Heusler Rh2CuSn by DFT (r2SCAN) -> lowest optical-branch frequency at the BZ center (negative for an imaginary mode) 171.4 cm-1, average linear thermal expansion coefficient at 300 K 9.899 ppm/K, thermodynamic Grüneisen parameter γ_th at 300 K 2.178, isobaric heat capacity at 300 K 97.64 J/(mol K), 298.15 K entropy 136.64 J/(mol K)
NiCu2Al (P4/mmm) by PET-OMAD-S (machine-learned potential) -> lowest optical-branch frequency at the BZ center (negative for an imaginary mode) 174.9 cm-1, average linear thermal expansion coefficient at 300 K 14.39 ppm/K, thermodynamic Grüneisen parameter γ_th at 300 K 2.014, isobaric heat capacity at 300 K 94.12 J/(mol K), 298.15 K entropy 113.68 J/(mol K)
CdB2GeO6 (#148) by PET-OMAD-S (machine-learned potential) -> lowest optical-branch frequency at the BZ center (negative for an imaginary mode) 134.9 cm-1, average linear thermal expansion coefficient at 300 K 5.908 ppm/K, thermodynamic Grüneisen parameter γ_th at 300 K 0.942, isobaric heat capacity at 300 K 158.8 J/(mol K), 298.15 K entropy 148.8 J/(mol K)
PdSn2 (#225) by PET-OMAD-S (machine-learned potential) -> lowest optical-branch frequency at the BZ center (negative for an imaginary mode) 129.7 cm-1, average linear thermal expansion coefficient at 300 K 13.86 ppm/K, thermodynamic Grüneisen parameter γ_th at 300 K 2.004, isobaric heat capacity at 300 K 74.82 J/(mol K), 298.15 K entropy 131.61 J/(mol K)